- AgAu3I4 [C2]: HSEsol unit-cell volume 1069 Å³, number of atoms in the cell 32
- ordered Zr0.5Ti0.5O2 [P21212]: PET-OMAD-S (machine-learned potential) cell volume V (12 atoms) 134.6 Å³
- tetragonal perovskite lead titanium oxide: PBEsol unit cell volume (Z = 1) 62.91 Å³
- LiInSi2O6 pyroxene: SevenNet-l3i5 (machine-learned potential) cell volume 469.6 Å³, number of atoms in the cell 40
- YZn3 [Pm-3m]: PET-OMAD-S (machine-learned potential) unit cell volume 74.38 Å³, number of formula units Z 1
- TaIr [Cmcm]: MACE-MPA-0 (machine-learned potential) cell volume (Z = 4) 130.7 Å³
- InGaF6 [R-3]: LDA cell volume V (hexagonal axes) 284.7 Å³, number of formula units Z 3
- La2CuTiSe6 [Fm-3m]: PBEsol unit cell volume (Z = 4) 916.4 Å³
- Zn2Fe3Ge [R-3m]: PET-OMat-S (machine-learned potential) unit-cell volume (hexagonal axes) 243.6 Å³, number of formula units Z 3
- Ag2O (argentous oxide) [Fd-3m]: WC cell volume V (24 atoms) 824.3 Å³, volume per atom 34.35 Å³
- NaLaMn2F8 [I422]: PBE+U cell volume V 339.8 Å³, number of atoms in the cell 24
- CsRbCdSnTe4 [I222]: r2SCAN cell volume V 625.7 Å³, number of formula units Z 2